Mo3Rh2Ni in P-6m2 by DFT (PBEsol) => volume of the unit cell 83.25 Å³, number of atoms in the cell 6, volume per atom 13.88 Å³
Ac2Ir5B4 in Fmmm by r2SCAN meta-GGA => volume of the unit cell 661.3 Å³, number of formula units Z 4, volume per atom 15.03 Å³
Ca2AlTaO6 in Fm-3m by DFT-LDA => volume of the unit cell 439.0 Å³, number of formula units Z 4
Tl2SrSe2 in P-3m1 by r2SCAN meta-GGA => volume of the unit cell 166.4 Å³, number of atoms in the cell 5, volume per atom 33.29 Å³
Al4BAs5 in R3m by r2SCAN meta-GGA => volume of the unit cell (hexagonal axes) 634.2 Å³, number of atoms in the cell 30, volume per atom 21.14 Å³
Na4Mn2O5 in Fddd by r²SCAN+U => volume of the unit cell 1051 Å³, number of formula units Z 8
Mg2Ta2O5 in P-1 by r2SCAN meta-GGA => volume of the unit cell 404.6 Å³, number of formula units Z 4
Au7GeSi in P3m1 by PET-OMat-S (machine-learned potential) => volume of the unit cell (9 atoms) 161.5 Å³
Zr4CN in Imma by r2SCAN meta-GGA => volume of the unit cell 404.2 Å³, number of formula units Z 4
witherite (barium carbonate) in Pnma by DFT (PBEsol) => volume of the unit cell 298.2 Å³, number of atoms in the cell 20, volume per atom 14.91 Å³
Sr2Bi in I4/mmm by PBE+D3(BJ) => volume of the unit cell 461.4 Å³, number of formula units Z 4, volume per atom 38.45 Å³
La3BiO6 in C2/c by HSE06 hybrid DFT => volume of the unit cell (Z = 8) 1529 Å³
TiSn5N8 in F-43m by DFT (PBEsol) => volume of the unit cell 717.1 Å³, number of atoms in the cell 56, volume per atom 12.80 Å³
MgV8O9 in Pmmn by r2SCAN meta-GGA => volume of the unit cell (Z = 2) 350.6 Å³
YSeS in Immm by r2SCAN meta-GGA => volume of the unit cell 287.8 Å³, number of formula units Z 4
Ba2PTaO6 in P4/mmm by DFT (PBEsol) => volume of the unit cell (Z = 1) 133.4 Å³